{"compound": "B2 YZn(100) surface", "space_group": "Pm-3m", "system": "Zn termination above Y and, on the other side, Y termination above Zn", "method": "DFT-r2SCAN", "surface energy averaged over both terminations [J/m2]": 1.40, "average isotropic surface stress (positive = tensile) [N/m]": 0.9}
{"compound": "Mg8AgZn2(100) surface", "space_group": "C2/m", "system": "a half layer of Mg termination above Mg and Ag and, on the other side, a half layer of Mg termination above Mg and MgZn", "method": "DFT-r2SCAN", "surface energy averaged over both terminations [J/m2]": 0.78, "average isotropic surface stress (positive = tensile) [N/m]": 0.9}
{"compound": "L12 Fe3Pt(100) surface", "system": "FePt termination above 2 Fe and, on the other side, 2 Fe termination above FePt", "method": "DFT-r2SCAN", "surface energy averaged over both terminations [J/m2]": 2.33, "average isotropic surface stress (positive = tensile) [N/m]": 3.2}
{"compound": "RhP3", "space_group": "Im-3", "system": "(211) surface, ending in half a plane of Rh over P", "method": "DFT-r2SCAN", "surface energy averaged over both terminations [J/m2]": 1.62, "average isotropic surface stress (positive = tensile) [N/m]": 0.4}
{"compound": "InAl2Sb3(021) surface", "space_group": "Cc", "system": "Sb termination above Al and, on the other side, In termination above Sb", "method": "r2SCAN+rVV10", "surface energy averaged over both terminations [J/m2]": 0.77, "average isotropic surface stress (positive = tensile) [N/m]": 0.4}
{"compound": "Hf4TiC5(110) surface", "space_group": "I4/m", "system": "HfC termination above TiC and, on the other side, HfC termination above HfC", "method": "DFT-r2SCAN", "surface energy averaged over both terminations [J/m2]": 2.70, "average isotropic surface stress (positive = tensile) [N/m]": 1.0}
{"compound": "Pt2AuZn4", "space_group": "Cmmm", "system": "(010) surface, ending in Pt over 2 Zn and, on the other side, ending in AuZn2 over Pt", "method": "DFT-r2SCAN", "surface energy averaged over both terminations [J/m2]": 1.14, "average isotropic surface stress (positive = tensile) [N/m]": 2.5}
{"compound": "Zr4AlC2(021) surface", "space_group": "Cmcm", "system": "Al termination above Zr and, on the other side, Zr termination above C", "method": "DFT-r2SCAN", "surface energy averaged over both terminations [J/m2]": 2.28, "average isotropic surface stress (positive = tensile) [N/m]": 2.4}